DFT results

With SevenNet-l3i5 (machine-learned potential), we obtain for the ordered In0.6Ga0.4P0.2As0.8 (010) surface in No. 8 (d_slab = 4.2 Å) an E_surf of 0.4 J m-2.